## calcium tetrafluoroborate (R-3)
r²SCAN+rVV10 results
effective mass of conduction electrons within the a–b plane: 4.6 m₀
effective electron mass in the c direction: 2.9 m₀

## K3PuO4 (Cmmm)
r2SCAN meta-GGA results
electron effective mass along the b axis: 25 m₀

## HfNiZnO4 (Imma)
r²SCAN+U results
effective electron mass in the c direction: 0.38 m₀
effective mass of electrons along the crystallographic a axis: 0.38 m₀
electron effective mass along the b axis: 0.42 m₀

## ZnMgO2 (R-3m)
r2SCAN meta-GGA results
effective mass of conduction electrons within the a–b plane: 0.69 m₀
effective electron mass in the c direction: 0.30 m₀

## IrBa2O5 (Pnma)
r2SCAN meta-GGA results
electron effective mass along the b axis: 1.7 m₀
effective mass of electrons along the crystallographic a axis: 3.1 m₀
effective electron mass in the c direction: 18 m₀

## ZrPdF6 (R-3)
r2SCAN meta-GGA results
effective mass of conduction electrons within the a–b plane: 38 m₀
effective electron mass in the c direction: 33 m₀

## MgK2Cl4 (I4/mmm)
r²SCAN+rVV10 results
effective mass of conduction electrons within the a–b plane: 0.42 m₀
effective electron mass in the c direction: 0.45 m₀

## AlMgYSe4 (Imma)
r²SCAN+rVV10 results
electron effective mass along the b axis: 0.23 m₀
effective electron mass in the c direction: 0.29 m₀
effective mass of electrons along the crystallographic a axis: 0.30 m₀

## VBaSe3 (P21/m)
r²SCAN+rVV10 results
electron effective mass along the b axis: 0.92 m₀
CB effective mass m_e* at 8° from the a* direction: 1.8 m₀
effective mass m_n* for electrons 8° away from the c axis: 4.2 m₀

## CrH2C4PO4 (Cmce)
r²SCAN+rVV10 results
effective mass of electrons along the crystallographic a axis: 11 m₀
electron effective mass along the b axis: 14 m₀

## SnVO5P (P-1)
r²SCAN+U results
CB effective mass m_e* at 24° from the a* direction: 5.0 m₀
electron effective mass at 44° from the normal to the ac plane: 17 m₀
effective mass m_n* for electrons 30° away from the c axis: 33 m₀

## HoBi2O4Cl (P4/mmm)
r2SCAN meta-GGA results
effective mass of conduction electrons within the a–b plane: 0.25 m₀
effective electron mass in the c direction: 0.44 m₀

## LiTlPu2S4 (Cmcm)
r2SCAN meta-GGA results
effective mass of electrons along the crystallographic a axis: 2.2 m₀
effective electron mass in the c direction: 14 m₀

## HgTlCsS2 (P2/c)
r²SCAN+rVV10 results
electron effective mass at 12° from [10−1]: 0.36 m₀
electron effective mass along the b axis: 0.38 m₀
electron effective mass at 7° from [101]: 0.48 m₀

## Ru2NaRb3O8 (P-3m1)
r2SCAN meta-GGA results
effective mass of conduction electrons within the a–b plane: 9.3 m₀
effective electron mass in the c direction: 9.3 m₀

## MnAg3F7 (Cm)
r²SCAN+U results
effective mass m_n* for electrons 7° away from the c axis: 24 m₀
CB effective mass m_e* at 7° from the a* direction: 36 m₀
electron effective mass along the b axis: 50 m₀